First-principles data

## I4/mmm WSi2(001) on P-4m2 CdZnTe2(001) [zincblende (100)]
r²SCAN+rVV10 results
shortest nearest-neighbor distance across the interface: 2.59 Å
potential step due to the interface dipole: 0.29 eV

## β-Ta2N(11-2-1) grown on half-Heusler LiAlSi(110)
r²SCAN+rVV10 results
shortest nearest-neighbor distance across the interface: 2.09 Å
potential step due to the interface dipole: 0.43 eV

## TiSi2(111) (Fddd) grown on cubic BaO(100)
r²SCAN+rVV10 results
shortest nearest-neighbor distance across the interface: 1.72 Å
potential step due to the interface dipole: 3.29 eV

## cubic Fe(110) grown on cubic Rb2Se(110)
r²SCAN+rVV10 results
shortest nearest-neighbor distance across the interface: 2.51 Å
potential step due to the interface dipole: 3.40 eV

## P4/mmm MnIr(110) on Pcca BiGaO3(001)
r²SCAN+rVV10 results
shortest nearest-neighbor distance across the interface: 1.90 Å
potential step due to the interface dipole: -0.371 eV

## SiO2(101) (P4_12_12) grown on rhombohedral BiI3(01-12)
r²SCAN+rVV10 results
shortest nearest-neighbor distance across the interface: 2.12 Å
potential step due to the interface dipole: 2.16 eV

## cubic La(111) grown on rhombohedral LaCuO2(01-12)
r²SCAN+rVV10 results
shortest nearest-neighbor distance across the interface: 2.28 Å
potential step due to the interface dipole: 0.85 eV

## tetragonal CuAl2(101) grown on perovskite YScO3(001)
r²SCAN+rVV10 results
shortest nearest-neighbor distance across the interface: 1.79 Å
potential step due to the interface dipole: 2.27 eV

## P-421c Pd4Se(100) on Immm CsO(011)
r²SCAN+rVV10 results
shortest nearest-neighbor distance across the interface: 2.17 Å
potential step due to the interface dipole: 3.30 eV

## R-3m Bi4Se3(0001) on Pnma SrCaSn(001)
r²SCAN+rVV10 results
shortest nearest-neighbor distance across the interface: 2.66 Å
potential step due to the interface dipole: 2.44 eV

## trigonal BiPO4(10-10) grown on trigonal SrMg2Sb2(10-11)
r²SCAN+rVV10 results
shortest nearest-neighbor distance across the interface: 1.95 Å

## Fd-3m LaRh2(111) on P-4m2 HgCdTe2(001) [zincblende (100)]
r²SCAN+rVV10 results
shortest nearest-neighbor distance across the interface: 2.56 Å
potential step due to the interface dipole: -1.32 eV